## cubic CaF2
PBEsol results
unit-cell volume: 159.0 Å³
number of formula units Z: 4

## PtS5SeSn2 in P3m1, no. 156
r2SCAN+D3(BJ) results
unit cell volume: 198.8 Å³
number of formula units Z: 1
volume per atom: 22.09 Å³

## AgGaLi2Mg4 in P4/mmm, no. 123
PET-MAD-S 1.6 (machine-learned potential) results
cell volume V (8 atoms): 144.0 Å³
volume per atom: 18.00 Å³

## Fe3Ga2Ge4 in Cmcm
PBEsol results
cell volume: 483.4 Å³
number of atoms in the cell: 36
volume per atom: 13.43 Å³

## alpha-Sn in Fd-3m
PET-OMat-S (machine-learned potential) results
cell volume (8 atoms): 294.5 Å³

## chalcopyrite CaGeN2
PBEsol results
unit-cell volume (16 atoms): 208.5 Å³

## V6Ga2CN in C2/m
SevenNet-l3i5 (machine-learned potential) results
volume of the conventional unit cell (20 atoms): 242.2 Å³
volume per atom: 12.11 Å³

## Ti3CuO in Cmcm
PBEsol results
unit-cell volume (Z = 4): 254.4 Å³
volume per atom: 12.72 Å³

## AlGaTe3 in Cc, no. 9
PET-OMat-S (machine-learned potential) results
volume of the unit cell (20 atoms): 665.6 Å³

## AlB2-type BaGa2
r2SCAN results
unit-cell volume (3 atoms): 86.57 Å³

## beta-Lu2O7Si2
r2SCANh results
conventional cell volume: 274.8 Å³
number of formula units Z: 2

## Hf4Ti2Si3Ge in Cm
MACE-MPA-0 (machine-learned potential) results
unit-cell volume: 351.2 Å³
number of formula units Z: 2

## C3H10Cu2N14 in P-1
r2SCAN+rVV10 results
unit cell volume: 577.7 Å³
number of atoms in the cell: 58

## F6LiSbSr in Pmn21, no. 31
r2SCAN+rVV10 results
volume of the conventional unit cell: 259.0 Å³
number of atoms in the cell: 18

## Bi2Ir3Ta3 in Cm, no. 8
r2SCAN+rVV10 results
volume of the conventional unit cell: 3330 Å³
number of formula units Z: 20
volume per atom: 20.81 Å³

## InMgPt in F-43m, no. 216
r2SCAN+SOC results
unit cell volume: 251.5 Å³
number of formula units Z: 4
volume per atom: 20.96 Å³

## BiMg3Rh3 in R-3m, no. 166
r2SCAN results
unit-cell volume (hexagonal axes, Z = 3): 371.5 Å³

## HfSe6TaZr in Cm, no. 8
PBE+D3(BJ) results
cell volume V: 413.7 Å³
number of atoms in the cell: 18
volume per atom: 22.98 Å³

## As3SScY3 in Amm2, no. 38
r2SCAN results
volume of the unit cell (Z = 2): 366.4 Å³

## Br7SY3 in P3m1, no. 156
r2SCAN+rVV10 results
volume of the unit cell: 356.0 Å³
number of formula units Z: 1

## MoReS6 in P4/m
SevenNet-l3i5 (machine-learned potential) results
unit-cell volume (Z = 1): 169.2 Å³

## CdNa2SSe3Si in Cm, no. 8
HSE06 results
unit cell volume: 375.4 Å³
number of formula units Z: 2

## AlGaP2 in R3m, no. 160
PET-MAD-S 1.6 (machine-learned potential) results
unit cell volume (hexagonal axes): 244.7 Å³
number of formula units Z: 3

## HfInS2 in P3m1, no. 156
r2SCAN+rVV10 results
volume of the unit cell (Z = 1): 94.48 Å³
volume per atom: 23.62 Å³

## ordered Zr0.5Ti0.5FeIrGa in I222, no. 23
PET-OMat-S (machine-learned potential) results
unit-cell volume (32 atoms): 457.8 Å³

## Pt3S2Se4 in C2/m, no. 12
PBE+D3(BJ) results
unit cell volume (18 atoms): 342.0 Å³

## antifluorite K2Se
PBE results
unit-cell volume (Z = 4): 465.8 Å³

## CGePbSn in P-4m2, no. 115
MACE-MPA-0 (machine-learned potential) results
conventional cell volume: 185.9 Å³
number of formula units Z: 2
volume per atom: 23.23 Å³

## NbO6Sr2Ti in P4/mmm, no. 123
r2SCAN results
unit-cell volume (Z = 1): 125.8 Å³

## AuBa4Rh2Zn in P-6m2, no. 187
r2SCAN+rVV10 results
unit cell volume: 297.8 Å³
number of formula units Z: 1
volume per atom: 37.22 Å³

## Ga2S2Se in Imm2, no. 44
LDA results
cell volume V (Z = 2): 215.3 Å³

## CsLuTe2 in P63/mmc
r2SCAN+rVV10 results
unit cell volume (8 atoms): 298.7 Å³
volume per atom: 37.34 Å³